We ran r2SCAN on LaTiN2 (P4/nmm) and found that its sunlight absorbed by an opaque piece is 56 %, its daylight through a 10 nm film is 79 %, its width of hyperbolic range is 0.00 eV and its mean interband ε2 from 800 to 2500 nm is 16.
We ran r2SCAN+rVV10 on SnTeI6 (C2/m) and found that its sunlight absorbed by an opaque piece is 58 %, its width of hyperbolic range is 0.50 eV and its mean interband ε2 from 800 to 2500 nm is 11.